DFT results

fcc Li by optB88-vdW => unit cell volume 78.93 Å³, number of atoms in the cell 4, volume per atom 19.73 Å³
MgZrRuRh (P-42m) by r2SCAN+rVV10 => cell volume V (16 atoms) 254.8 Å³
orthorhombic TaNb$_{2}$ intermetallic (Cmmm) by DFT-PBEsol => unit cell volume 211.0 Å³, number of atoms in the cell 12
trigonal SnIrTeSe$_{6}$ (P$\bar{3}$m1) by r2SCAN+rVV10 => volume of the unit cell (18 atoms) 446.2 Å³, volume per atom 24.79 Å³
orthorhombic Ba$_{3}$Cu$_{11}$ intermetallic (Immm) by DFT-r2SCAN => cell volume V 541.5 Å³, number of atoms in the cell 28
hexagonal titanium palladium carbide Ti$_{2}$PdC (P6$_{3}$/mmc) by DFT-r2SCAN => volume of the unit cell 104.6 Å³, number of formula units Z 2
monoclinic ordered CdGeP$_{1.5}$Sb$_{0.5}$ (C2) by DFT (LDA) => conventional cell volume (16 atoms) 375.4 Å³, volume per atom 23.46 Å³
hexagonal TaFePt intermetallic (P$\bar{6}$2m) by DFT-PBE => unit cell volume (9 atoms) 136.4 Å³, volume per atom 15.16 Å³
triclinic copper mercury tin oxide Cu$_{2}$Hg$_{2}$SnO$_{5}$ (P$\bar{1}$) by r2SCAN+U+rVV10 => unit cell volume (Z = 2) 290.2 Å³
tetragonal BaPtIn$_{3}$ intermetallic (I4mm) by DFT (LDA) => volume of the conventional unit cell 252.8 Å³, number of atoms in the cell 10, volume per atom 25.28 Å³
trigonal PbSb$_{2}$Te$_{4}$ (P$\bar{3}$m1) by r2SCAN+rVV10 => unit cell volume (Z = 1) 248.3 Å³
chalcopyrite BeCN$_{2}$ by DFT (LDA) => unit cell volume 95.21 Å³, number of atoms in the cell 16
orthorhombic barium titanium lead oxide Ba$_{3}$Ti$_{2}$PbO$_{9}$ (Amm2) by SevenNet-l3i5 (machine-learned potential) => conventional cell volume 427.6 Å³, number of atoms in the cell 30, volume per atom 14.25 Å³
triclinic SbPO$_{2}$F$_{6}$ (P$\bar{1}$) by r2SCAN+D3(BJ) => conventional cell volume (20 atoms) 278.4 Å³
InSnS3 (P-31m) by DFT (LDA) => unit-cell volume (10 atoms) 234.6 Å³
monoclinic TiRuV$_{4}$W$_{2}$O$_{20}$ (Pm) by DFT-r2SCAN => volume of the conventional unit cell 427.5 Å³, number of formula units Z 1